Computed values

[r²SCAN] Ag3Na3Sb2 (R-3m, No. 166): volume of the unit cell (hexagonal axes, 24 atoms) = 620.1 Å³
[GGA-PBEsol] AgHfGe2 (P4/nmm, No. 129): volume of the unit cell = 138.4 Å³, number of atoms in the cell = 8
[DFT-LDA] La2ScCr (Pmm2): volume of the unit cell = 95.86 Å³, number of atoms in the cell = 4
[SevenNet-l3i5 (machine-learned potential)] In3PtZr4 (P4/mmm, No. 123): volume of the unit cell (Z = 1) = 170.8 Å³
[DFT-LDA] ReSTe (R3m, No. 160): volume of the unit cell (hexagonal axes, Z = 3) = 177.2 Å³, volume per atom = 19.69 Å³
[r²SCAN] IrLaGeP (P4/nmm, No. 129): volume of the unit cell (Z = 2) = 167.3 Å³
[r2SCAN+rVV10] (O2)BiF6 (P-1): volume of the unit cell = 242.5 Å³, number of atoms in the cell = 18
[PET-OMAD-S (machine-learned potential)] AlY2ScN4 (Cmmm, No. 65): volume of the unit cell = 197.8 Å³, number of formula units Z = 2, volume per atom = 12.37 Å³